DFT results

With revPBE, we obtain for Cd1 Hg1 Mg1 S3 in #156 a unit-cell volume of 156.0 Å³ and a number of atoms in the cell of 6.
With PBEsol, we obtain for LaPtPdIn in P-6m2 a conventional cell volume (8 atoms) of 170.8 Å³.
Calculations on NaLa(CO3)2 in Pmc21 with PBE0 yield a unit cell volume of 241.2 Å³ and a number of formula units Z of 2.
With LDA, we obtain for BaAgInGa2 in Imm2 a unit cell volume (10 atoms) of 229.8 Å³ and a volume per atom of 22.98 Å³.
With MACE-MPA-0 (machine-learned potential), we obtain for Ag1 Se2 Tm1 in #113 a volume of the unit cell of 192.5 Å³, a number of atoms in the cell of 8 and a volume per atom of 24.06 Å³.
With LAK, we obtain for Ge3 Si1 Ti1 W1 in #38 a unit cell volume (12 atoms) of 182.6 Å³.
Calculations on Ag1 C2 Fe1 O6 in #148 with r2SCAN yield a conventional cell volume (hexagonal axes) of 323.7 Å³ and a number of atoms in the cell of 30.
With PBE, we obtain for β-quartz SiO<sub>2</sub> a conventional cell volume of 126.1 Å³ and a number of atoms in the cell of 9.
With r2SCAN, we obtain for Al3 Mg2 Rh1 in #166 a cell volume V (hexagonal axes, Z = 3) of 299.3 Å³.
Calculations on GeZrO4 in P21/m with rigid-ion Morse (force field) (remark: doubtful: it relaxed to a cell whose proportions differ from the given one's by over 8%) yield a unit cell volume (Z = 2) of 143.6 Å³ and a volume per atom of 11.96 Å³.
Calculations on Bi1 La2 Pd4 Sn3 in #115 with r2SCAN yield a volume of the conventional unit cell (Z = 1) of 233.7 Å³.
With PBE, we obtain for Ru1 Si2 Ti1 in #31 a cell volume V (Z = 2) of 112.7 Å³.
Calculations on LaCuOTe in P4/nmm with PBEsol yield a unit cell volume of 156.8 Å³ and a number of formula units Z of 2.
With PBEsol, we obtain for D88 Zr<sub>5</sub>Si<sub>3</sub> a cell volume of 300.5 Å³, a number of atoms in the cell of 16 and a volume per atom of 18.78 Å³.
With r2SCAN, we obtain for Cs2KMoBr4F2 in I4/mmm a volume of the conventional unit cell of 628.3 Å³ and a number of formula units Z of 2.
With r2SCAN, we obtain for Ca3Au4Ge2 in C2/m a unit cell volume (Z = 2) of 392.1 Å³ and a volume per atom of 21.78 Å³.
Calculations on L12 Ni<sub>3</sub>Fe in #221 with r2SCAN yield a unit cell volume (Z = 1) of 43.39 Å³.
Calculations on Al2 Cu1 Ni2 in #160 with PBEsol yield a unit cell volume (hexagonal axes, 15 atoms) of 181.4 Å³ and a volume per atom of 12.09 Å³.
With PBE, we obtain for Cd1 Eu1 Ge1 S4 in #40 a unit cell volume (28 atoms) of 683.8 Å³.
With r2SCAN, we obtain for K2 O3 Ti1 in #63 a cell volume V of 379.9 Å³, a number of formula units Z of 4 and a volume per atom of 15.83 Å³.
Calculations on Ti3Si in P42/n with r2SCAN yield a unit cell volume of 523.8 Å³, a number of atoms in the cell of 32 and a volume per atom of 16.37 Å³.
With r2SCAN, we obtain for As2 C1 P1 Ti4 in #164 a volume of the unit cell of 117.8 Å³ and a number of formula units Z of 1.
With EAM (force field), we obtain for Pd5 Pt1 in #47 a volume of the unit cell (Z = 1) of 87.97 Å³.
With PET-MAD-S 1.6 (machine-learned potential), we obtain for AlB2-type TaB2 in P6/mmm a unit cell volume of 27.36 Å³ and a number of atoms in the cell of 3.
Calculations on Br1 C1 N1 in #59 with rev-vdW-DF2 yield a unit-cell volume of 130.5 Å³, a number of formula units Z of 2 and a volume per atom of 21.76 Å³.
With r2SCAN+D4, we obtain for In1 Na1 O2 in #166 a cell volume V (hexagonal axes) of 147.1 Å³ and a number of atoms in the cell of 12.
With r2SCAN+U, we obtain for Sr39NdCu15HgO64 in P1 a unit cell volume of 1711 Å³ and a number of formula units Z of 1.
With B3LYP, we obtain for Ca1 O6 Sr1 Zr2 in #148 a unit-cell volume (hexagonal axes) of 878.4 Å³ and a number of atoms in the cell of 60.
Calculations on La2Sc3P4As in Imm2 with CHGNet 0.3.0 (machine-learned potential) yield a cell volume of 457.9 Å³, a number of formula units Z of 2 and a volume per atom of 22.89 Å³.
With r2SCAN, we obtain for Co4 Ir2 Mo1 Ta1 in #38 a unit cell volume (16 atoms) of 205.7 Å³.
Calculations on CdZnTe2 in P-4m2 with LDA yield a unit cell volume (4 atoms) of 122.5 Å³.
With PBE, we obtain for H2 K1 Na1 S2 in #49 a unit-cell volume of 298.3 Å³, a number of formula units Z of 2 and a volume per atom of 24.86 Å³.